Simulation summary

crystal, space group, method, shear modulus [GPa], Young's modulus [GPa]
CuScSi, "P-62m, No. 189", r2SCAN, 84, 204